Calculated properties

| formula | symmetry | theory | result |
|---|---|---|---|
| trigonal CoMn₂O₆ | No. 162 | r2SCAN+U+rVV10 shifted to the HSE06 gap | refractive index at 589 nm (E ⊥ c) 3.05; refractive index along the c axis at 589 nm 2.38 |
| orthorhombic Rb₂PtTeSe | No. 44 | r2SCAN+rVV10 shifted to the HSE06 gap | na(589 nm) 3.17; refractive index n along [010] at λ = 589 nm 2.14; refractive index along the c axis at 589 nm 2.69 |
| triclinic C₉H₁₈N₂O₃S | No. 2 | r2SCAN+rVV10 shifted to the HSE06 gap | index of refraction at 589 nm almost perpendicular to the ab-plane 1.53; n (λ = 589 nm, E at 30° to a) 1.64; refractive index n at 10° from [010] (λ = 589 nm) 1.66 |
| rhombohedral Na₃In₃IrO₈ | No. 166 | r2SCAN shifted to the HSE06 gap | refractive index at 589 nm (E ⊥ c) 1.90; refractive index along the c axis at 589 nm 1.67 |
| triclinic Cu₄P₃Se₄ | No. 2 | r2SCAN shifted to the HSE06 gap | refractive index n at 51° from [010] (λ = 589 nm) 3.50; n (λ = 589 nm, E at 31° to c) 3.55; n (λ = 589 nm, E at 48° to a) 3.96 |
| hexagonal BaZnSiO₄ (barium zinc orthosilicate) | No. 173 | r2SCAN shifted to the HSE06 gap | refractive index at 589 nm (E ⊥ c) 1.72; refractive index along the c axis at 589 nm 1.71 |
| monoclinic Cs₃Ac₂NpTe₆ | No. 12 | r2SCAN+rVV10 shifted to the HSE06 gap | index of refraction at 589 nm almost perpendicular to the ab-plane 2.37; refractive index n along [010] at λ = 589 nm 2.51; n (λ = 589 nm, E at 3° to a) 2.59 |
| hexagonal gallium sesquisulfide | - | r2SCAN shifted to the HSE06 gap | refractive index at 589 nm (E ⊥ c) 2.44; refractive index along the c axis at 589 nm 2.46 |
| trigonal KLiCdSe₂ | No. 156 | r2SCAN+rVV10 shifted to the HSE06 gap | refractive index at 589 nm (E ⊥ c) 2.42; refractive index along the c axis at 589 nm 2.35 |
| tetragonal Sr₄Tc₃O₁₀ | No. 139 | r2SCAN shifted to the HSE06 gap | refractive index at 589 nm (E ⊥ c) 2.60; refractive index along the c axis at 589 nm 2.47 |
| monoclinic Ca₂SnRuO₆ | No. 14 | r2SCAN shifted to the HSE06 gap | index of refraction at 589 nm almost perpendicular to the ab-plane 2.46; n (λ = 589 nm, E at 3° to a) 2.80; refractive index n along [010] at λ = 589 nm 3.58 |
| monoclinic K₃YAc₂S₆ | No. 12 | r2SCAN+rVV10 shifted to the HSE06 gap | n(589 nm, E ⊥ ab) 2.10; refractive index n along [010] at λ = 589 nm 2.22; na(589 nm) 2.22 |
| C11H9BrCl2O2 | P-1 | r2SCAN+rVV10 shifted to the HSE06 gap | n (λ = 589 nm, E at 25° to a) 1.60; refractive index n at 40° from [010] (λ = 589 nm) 1.95; n (λ = 589 nm, E at 33° to c) 2.21 |
| monoclinic BeFeGe₂O₆ | No. 15 | r2SCAN+U shifted to the HSE06 gap | n (λ = 589 nm, E at 24° to c) 1.81; n (λ = 589 nm, E at 46° to a) 1.82; refractive index n along [010] at λ = 589 nm 1.83 |
| RbPbI2F | P4/mmm | r2SCAN+rVV10 shifted to the HSE06 gap | refractive index at 589 nm (E ⊥ c) 2.73; refractive index along the c axis at 589 nm 1.85 |
| orthorhombic Cs₃CoI₅ | No. 62 | r2SCAN+U+rVV10 shifted to the HSE06 gap | na(589 nm) 1.87; refractive index n along [010] at λ = 589 nm 1.89; refractive index along the c axis at 589 nm 1.88 |
| CrI2Br | C2/m | r2SCAN+U+rVV10 shifted to the HSE06 gap | n (λ = 589 nm, E at 41° to c) 2.58; refractive index n along [010] at λ = 589 nm 2.85; n (λ = 589 nm, E at 23° to a) 3.03 |
| monoclinic BaSnV₂O₈ | No. 12 | r2SCAN shifted to the HSE06 gap | na(589 nm) 1.90; refractive index n along [010] at λ = 589 nm 1.92; refractive index along the c axis at 589 nm 2.00 |
| tetragonal Ba₅Gd₈Co₄O₂₁ | No. 87 | r2SCAN+U shifted to the HSE06 gap | refractive index at 589 nm (E ⊥ c) 2.10; refractive index along the c axis at 589 nm 2.07 |
| orthorhombic SbAsSe₃ | No. 62 | r2SCAN+rVV10 shifted to the HSE06 gap | na(589 nm) 5.38; refractive index n along [010] at λ = 589 nm 6.68; refractive index along the c axis at 589 nm 4.94 |
| monoclinic KAgPuBr₅ | No. 15 | r2SCAN+rVV10 shifted to the HSE06 gap | n (λ = 589 nm, E at 29° to c) 1.80; n (λ = 589 nm, E at 49° to a) 1.81; refractive index n along [010] at λ = 589 nm 1.82 |
| orthorhombic BaBi₂Se₄ | No. 63 | r2SCAN shifted to the HSE06 gap + SOC | na(589 nm) 4.65; refractive index n along [010] at λ = 589 nm 4.23; refractive index along the c axis at 589 nm 4.25 |
| Sr3Ga3Ge2TaO14 | P321 | r2SCAN shifted to the HSE06 gap | refractive index at 589 nm (E ⊥ c) 1.81; refractive index along the c axis at 589 nm 1.87 |
| orthorhombic InSe (indium monoselenide) | No. 58 | r2SCAN+rVV10 shifted to the HSE06 gap | na(589 nm) 3.78; refractive index n along [010] at λ = 589 nm 4.62; refractive index along the c axis at 589 nm 3.54 |